DFT results

DFT-r2SCAN gives HfNbRh6 (P-6m2, hexagonal) a principal EFG component Vzz at the Hf site of -2.54 ×10²¹ V/m², an EFG asymmetry parameter η at the Hf site of 0.00, a modulus of the hafnium nuclear quadrupole coupling e²Qq/h of 207 MHz, a highest NQR transition frequency for Hf of 44.3 MHz, a principal EFG component Vzz at the Nb site of -1.39 ×10²¹ V/m² and an EFG asymmetry parameter η at the Nb site of 0.00. DFT-r2SCAN gives K4Li2TiGe4O13 (P4nc, tetragonal) a formation energy of -2.2 eV atom⁻¹. DFT-r2SCAN predicts that the (001) surface plane of CrFeP (Pnma, orthorhombic) (outermost layer Cr, subsurface P) has a Δz of surface Cr (positive away from the slab center) of -0.03 Å. DFT-r2SCAN gives LiCeCuCl6 (P-1) a degree of spin polarisation at the Fermi energy of 100 %. DFT-r2SCAN gives Yb2Cu2Al (Immm, orthorhombic) a per-atom electron population of the occupied Yb(5d) states of 1.9, a barycentre of the filled part of the Yb 5d band referenced to the Fermi energy of -2.62 eV, a per-atom electron population of the occupied Yb(4f) states of 13.7, a barycentre of the filled part of the Yb 4f band referenced to the Fermi energy of -0.35 eV, a per-atom electron population of the occupied Cu(3d) states of 9.7 and a barycentre of the filled part of the Cu 3d band referenced to the Fermi energy of -3.34 eV. DFT-r2SCAN gives a complex of a substitutional O impurity at the S site and a missing W atom in tungstenite (tungsten disulfide) (P63/mmc, hexagonal) (remark: O_S–v_W(-3) may not be converged; v_W(-3) may not be converged) a binding energy for O_S[0] + v_W[3−] ⇌ (O_S–v_W)[3−] (> 0 is attractive) of 0.45 eV. r²SCAN+U gives the (010) surface plane of TiVO4 (Cm, monoclinic) (outermost layer TiVO4, subsurface TiVO4) a μ_loc (topmost V atoms) of 0.70 Bohr magnetons. r²SCAN+rVV10 predicts that tin(II) metaphosphate (SnP2O6) (P21/c, monoclinic) has a principal EFG component Vzz at the Sn site of -19.4 ×10²¹ V/m² and an EFG asymmetry parameter η at the Sn site of 0.08. DFT-PBEsol gives In6TaVO8 (Pmm2, orthorhombic) (+0.8% biaxial strain in the (001) plane) a strain energy per atom of 0.362 meV/atom and a mean in-plane normal stress in the tension-positive convention of 0.437 GPa. DFT-r2SCAN gives the (100) surface plane of MnCoSi2 (P21, monoclinic) a surface energy γ of 1.9 J/m^2. r²SCAN+rVV10 gives trifluorosulfonium tetrafluoroborate ((SF3)(BF4)) (Pnma, orthorhombic) an effective electron mass in the b direction of 3.5 mₑ, an electron effective mass me* along the a direction of 11 mₑ and an electron effective mass along c of 46 mₑ. DFT-r2SCAN gives Hf3Pd4In (P4/mmm, tetragonal) a bare plasma frequency ωpl of 4.35 eV, an RMS Fermi velocity of 4.34 ×10⁵ m/s, a ρ·λ of 12.1 ×10⁻¹⁶ Ω m², a minimum unscreened plasma frequency of 4.01 eV, a maximum Drude plasma frequency of 4.96 eV and an electrical resistivity times electron mean free path (ρ·λ) for transport along the best axis of 9.30 ×10⁻¹⁶ Ω m². DFT-r2SCAN gives Ca2BiGaO6 (P21/c, monoclinic) a mean onsite force constant of the calcium atoms of 127 N/m, a mean onsite force constant of the bismuth atoms of 483 N/m, a mean onsite force constant of the gallium atoms of 220 N/m and a mean onsite force constant of the oxygen atoms of 169 N/m. DFT-r2SCAN gives La2GaSi3 (Pmm2) a hyperbolic spectral bandwidth Δ(ħω) of 0.00 eV and an avg. Im ε_inter for λ from 800 to 2500 nm of 38. r²SCAN with HSE06's shift predicts that amorphous yttrium zirconium tantalum oxide (Zr/(Y+Zr+Ta) = 0.36, Ta/(Y+Zr+Ta) = 0.2) (remark: a learned potential made the glass) has a calculated optical gap E_opt from Tauc extrapolation of 5.003 eV and a refractive index at 633 nm of 2.122. DFT-HSE06 predicts that Nb2MoGe2 (P4/mbm, tetragonal) has an elastic modulus C33 of 287.4 GPa, an elastic modulus C44 of 141.0 GPa, a Poisson's ratio (Voigt–Reuss–Hill average) of 0.271, a polycrystalline longitudinal sound velocity of 6.351 km s⁻¹, a S-wave velocity of the polycrystalline material of 3.560 km s⁻¹ and a Debye temperature from elastic constants of 468.0 K.